Computed values

Within r2SCAN meta-GGA, magnesium boron nitride (Mg3BN3) [P4/mmm, #123] (remark: By 300 K the gap moves by over half of itself, which is too much for a theory of second order) is found to have an RMS displacement per Cartesian direction of B atoms at 0 K of 5.9 pm, an RMS displacement per Cartesian direction of B atoms at room temperature of 8.2 pm, an RMS displacement per Cartesian direction of N atoms at 0 K of 5.7 pm, an RMS displacement per Cartesian direction of N atoms at room temperature of 8.2 pm, an RMS displacement per Cartesian direction of Mg atoms at 0 K of 5.2 pm and an RMS displacement per Cartesian direction of Mg atoms at room temperature of 7.9 pm.
Within r2SCAN meta-GGA, AgCuGa2Se4 [I-4, #82] is found to have an RMS displacement per Cartesian direction of Ag atoms at 0 K of 5.2 pm and an RMS displacement per Cartesian direction of Ag atoms at room temperature of 15.6 pm.